Computed values

With MACE-MPA-0 (machine-learned potential), we obtain for magnesium mercury sulfide (MgHgS2) [Cm] a lowest zone-center optical phonon frequency (negative if imaginary) of 27.70 cm⁻¹.
Calculations on PaHg intermetallic [P-6m2] with r2SCAN yield a real relative permittivity (n² − k²) at 633 nm of -9.2 and an imaginary part of the dielectric constant at a wavelength of 633 nm of 22.
With r2SCAN, we obtain for BaAg2O2 [I41/amd] a magnetic moment per atom of 0.00 μ_B/atom.
With r2SCAN, we obtain for silver tin niobium sulfide (AgSnNb2S4) [P-3m1] a formation energy of -0.96 eV atom⁻¹.
Calculations on Sr2AsBr [R-3m] with BEEF-vdW yield a formation energy of -1.71 eV atom⁻¹.
Calculations on Ag2HgSiO4 [Fmm2] with r2SCAN yield a linear pressure coefficient of Eg of 5.9 meV/GPa, a calculated ∂Eg/∂(ln V) of -0.52 eV, a calculated direct band gap deformation potential ∂Eg,dir/∂ln V of -2.32 eV and an incompressibility K of 88.2 GPa.
Calculations on ZrNbV4 intermetallic [F-43m] with PET-OMat-S (machine-learned potential) yield an arithmetic mean of the Voigt and Reuss shear moduli of 11.44 GPa, a Hill-averaged Young's modulus of 33.41 GPa, an elastic modulus C11 of 154.5 GPa, an elastic modulus C12 of 134.4 GPa, an elastic modulus C44 of 12.49 GPa and a VRH Poisson's ratio of 0.461.
Calculations on CsAg7Bi8F32 [Cm] with r2SCAN0 yield a calculated VBM–CBM gap of 5.50 eV.
With r2SCAN+rVV10, we obtain for Bi3Se4 [R-3m] (at 300 K) a 50% thermal conductivity accumulation frequency of 29 cm⁻¹ and a 90% thermal conductivity accumulation frequency of 89 cm⁻¹.
Calculations on barium silver titanium sulfide (BaAg2TiS4) [I222] with r2SCAN (remark: without LO-TO splitting) yield a maximum zone-center phonon frequency (no LO-TO splitting) of 409 cm⁻¹.
Calculations on tantalum copper germanide (Ta4CuGe) [I422] with r2SCAN yield a cell volume per atom of 16.3 A^3/atom.
Calculations on BaTe3 [Cmcm] with PET-OMAD-S (machine-learned potential) (remark: doubtful: it relaxed to a cell whose proportions differ from the given one's by over 8%) yield a cell volume per atom of 37.1 A^3/atom.
Calculations on Eu3GaP3 [Cmce] with HSE06 yield a calculated band gap in one spin channel of 1.29 eV.
Calculations on calcium palladium nitride (Ca4PdN) [C2/c] with r2SCAN yield a σ_abs/V for a small spherical nanoparticle in water at λ = 400–700 nm of 33 μm²/μm³ and a σ_abs/V for a small spherical nanoparticle in water at λ = 700–1350 nm of 13 μm²/μm³.
Calculations on Ca8Pd [Fm-3m] with r2SCAN yield a ρ of 1.986 g/cm3, a mean nearest-neighbour distance of 3.080 angstrom, a length of lattice vector a of 11.26 angstrom and a mean bond length between the Pd site and its 6 nearest neighbours of 2.823 angstrom.
With r2SCAN, we obtain for LaGaTeO6 [P-31c] a r.m.s. amplitude of thermal vibration of La along the c-axis at T = 298 K of 0.065 angstrom, a r.m.s. amplitude of thermal vibration of La transverse to the c-axis at T = 298 K of 0.086 angstrom, a r.m.s. amplitude of thermal vibration of Ga along the c-axis at T = 298 K of 0.081 angstrom, a r.m.s. amplitude of thermal vibration of Ga transverse to the c-axis at T = 298 K of 0.065 angstrom, a r.m.s. amplitude of thermal vibration of Te along the c-axis at T = 298 K of 0.067 angstrom and a r.m.s. amplitude of thermal vibration of Te transverse to the c-axis at T = 298 K of 0.058 angstrom.